DFT results

NiTiS₃ (R3̄) / r2SCAN / largest atomic moment 1.22 μB / magnetisation 0.00 T / lead of parallel spins over the best other order -61 meV per magnetic atom